Crystal, Symmetry, System, Theory, Result
Ni₃Mo₂O₈(TeO₃), "C2/m, #12", -, r2SCAN+U, phonon free energy Fph(50 K) 70 meV/atom; phonon free energy Fph(100 K) 69 meV/atom; phonon free energy Fph(200 K) 60 meV/atom; phonon free energy Fph(298 K) 44 meV/atom; phonon free energy Fph(600 K) -40 meV/atom; phonon free energy Fph(1000 K) -207 meV/atom
RhCu8Zn6, R-3, -, r2SCAN, ε2^inter(0.5 eV) 113; ε2^inter(0.75 eV) 63; ε2^inter(1 eV) 34; ε2^inter(1.25 eV) 24; ε2^inter(1.5 eV) 20; ε2^inter(2 eV) 15
SnSi5C4Ge2, P3m1, -, r2SCAN, "near-Fermi-level density of states (DOS, window half-width ≈ 0.4 eV) 0.126 states/eV per atom"
HfZrCSb, "P6₃mc, #186", "neutral vacancy on the hafnium sublattice (V_{Hf}), 32-atom supercell", r2SCAN, average displacement of first-nearest-neighbor atoms away from the defect site 0.146 Å; max. displacement of host atoms 0.146 Å
GaTiO, "P4/nmm, #129", -, rVV10, lowest optical phonon frequency at Γ (imaginary shown as negative) 99.92 cm⁻¹
CeAgO, "P4/nmm, #129", -, PBEsol+U, magnetic moment per atom 0.31 μB/atom
DyNi₂Si₂, "I4/mmm, #139", -, HISS, "near-Fermi-level density of states (DOS, window half-width ≈ 0.2 eV) 0.397 states/eV per atom; spin polarization around the Fermi energy -7.84 %; largest local magnetic moment (spin contribution) 5.057 μ_B"
RbLaMo₂O₈, "P4/nnc, #126", -, r2SCAN, rigidity modulus 27.3 GPa; Young's modulus E 68.1 GPa; Poisson coefficient 0.24; theoretical density 4.59 g/cm^3; B 43.0 GPa; A^U 0.46
Rb4HClBr2, P2/m, -1% uniaxial strain along [001], HSE06, lowest optical phonon frequency at Γ (imaginary shown as negative) 35.40 cm⁻¹
CdS, "P6₃mc, #186", "lithium on the cadmium site (Li_{Cd}), Wyck. 2b, frac. coords. 1/3 2/3 0.83", r2SCAN+rVV10 with HSE06 band edges, (0/−) acceptor level above the valence band 0.34 eV; (0/−) acceptor level below the conduction band 1.83 eV
Ba2Au3Sn, Pmm2, -, r2SCAN+rVV10, rigidity modulus 21 GPa; Young's modulus E 55 GPa
rock-salt PbPo(001) slab, -, 16.4-Å-thick slab, PBEsol, specific surface energy 0.23 J m⁻²
Cs₂IrFCl₅(100) slab, "I4mm, #107", 10.7-Å-thick slab, r2SCAN, magnetic moment per atom 0.11 μB/atom
Ta₁₂O₂₉, "C2/m, #12", -, r2SCAN, shortest Ta–O distance 1.77 Å
C₁₈H₁₄N₂O₃, "P-1, #2", -, r2SCAN+rVV10, ⟨q_Bader⟩(C) 0.21 e; ⟨q_Bader⟩(H) 0.10 e; ⟨q_Bader⟩(O) -1.22 e; ⟨q_Bader⟩(N) -0.82 e
CdSnSCl₂, "Cmcm, #63", -, r2SCAN with spin–orbit coupling, valence-band spin splitting 0.00 meV; coefficient α of the SOC-induced valence-band spin splitting 0.00 eV Å; spin-orbit-induced spin splitting in the conduction band 0.00 meV; CB spin-splitting coefficient α 0.00 eV Å